A15 Ti3Ir in Pm-3n by r2SCAN → abs(m_spin) on Ti (SOC) 0.32 Bohr magnetons, net spin moment with SOC 0.38 μB per formula unit
Ag2S2O7 in P1 by a learned potential, on a structure that the potential relaxed and DFT didn't → volume after relaxation with a machine-learning interatomic potential instead of DFT 13.45 A^3/atom, MLIP formation energy (MLIP-relaxed structure, no DFT relaxation) -1.156 eV/atom, ΔE_MLIP vs. competing phases (MLIP-relaxed, not DFT-relaxed) 20 meV/atom